DFT results

DFT-r2SCAN run on TiMn2Pt8 in C2/m finished: Ti 3d PDOS at EF (states/eV/Ti atom) = 0.80, Mn 3d PDOS at EF (states/eV/Mn atom) = 0.27, Pt 5d PDOS at EF (states/eV/Pt atom) = 0.69